Simulation summary

InEu2 [Pnma] was studied in DFT-r2SCAN, where its In 5p orbital occupancy per atom equals 2.2 and its mean energy of the filled indium 5p states measured from the Fermi level equals -1.09 eV.
Within DFT-r2SCAN, Rh3ZrB [Pm-3m] is found to have a Zr 4d orbital occupancy per atom of 2.6, a mean energy of the filled zirconium 4d states measured from the Fermi level of -3.49 eV, a Rh 4d orbital occupancy per atom of 8.3, a mean energy of the filled rhodium 4d states measured from the Fermi level of -3.38 eV, a B 2p orbital occupancy per atom of 2.4 and a mean energy of the filled boron 2p states measured from the Fermi level of -5.29 eV.
Within r²SCAN+rVV10, GeAsTe3 [P21/m] is found to have an As 4p orbital occupancy per atom of 3.0, a mean energy of the filled arsenic 4p states measured from the Fermi level of -4.27 eV, a Te 5s orbital occupancy per atom of 1.8, a mean energy of the filled tellurium 5s states measured from the Fermi level of -11.04 eV, a Te 5p orbital occupancy per atom of 4.1 and a mean energy of the filled tellurium 5p states measured from the Fermi level of -2.67 eV.
Ca6N2Te3 [R-3c] was studied in r²SCAN+rVV10, where its N 2p orbital occupancy per atom equals 4.9, its centroid of the occupied N 2p PDOS (E_VBM = 0) equals -1.10 eV, its Te 5s orbital occupancy per atom equals 1.8, its centroid of the occupied Te 5s PDOS (E_VBM = 0) equals -10.77 eV, its Te 5p orbital occupancy per atom equals 5.4 and its centroid of the occupied Te 5p PDOS (E_VBM = 0) equals -2.38 eV.
Fe3MnP2 [Pmc2_1] was studied in DFT-r2SCAN, where its Mn 3d orbital occupancy per atom equals 5.7, its mean energy of the filled manganese 3d states measured from the Fermi level equals -2.84 eV, its Fe 3d orbital occupancy per atom equals 6.9, its mean energy of the filled iron 3d states measured from the Fermi level equals -2.42 eV, its P 3p orbital occupancy per atom equals 3.8 and its mean energy of the filled phosphorus 3p states measured from the Fermi level equals -5.60 eV.
Within DFT-r2SCAN, Y2Pd3AuGa4 [P-4m2] is found to have a Ga 4s orbital occupancy per atom of 1.2, a mean energy of the filled gallium 4s states measured from the Fermi level of -6.80 eV, a Ga 4p orbital occupancy per atom of 2.3 and a mean energy of the filled gallium 4p states measured from the Fermi level of -3.01 eV.
ZrPd4Zn2In [P4/mmm] was studied in DFT-r2SCAN, where its Zr 4d orbital occupancy per atom equals 3.0, its mean energy of the filled zirconium 4d states measured from the Fermi level equals -2.96 eV, its Pd 4d orbital occupancy per atom equals 9.4, its mean energy of the filled palladium 4d states measured from the Fermi level equals -3.59 eV, its Zn 3d orbital occupancy per atom equals 10 and its mean energy of the filled zinc 3d states measured from the Fermi level equals -7.50 eV.
BiAgSF2 [Cmcm] was studied in DFT-r2SCAN, where its Ag 4d orbital occupancy per atom equals 9.8, its centroid of the occupied Ag 4d PDOS (E_VBM = 0) equals -2.73 eV, its Bi 6s orbital occupancy per atom equals 1.9, its centroid of the occupied Bi 6s PDOS (E_VBM = 0) equals -8.95 eV, its Bi 6p orbital occupancy per atom equals 1.3 and its centroid of the occupied Bi 6p PDOS (E_VBM = 0) equals -3.92 eV.